* Y2Zr2O7 (Fd-3m): r²SCAN r2SCAN gap without the coupling 3.40 eV
* BaAg6Ga2 (P4/mmm, tetragonal): r²SCAN states at the Fermi level 0.38 per eV per atom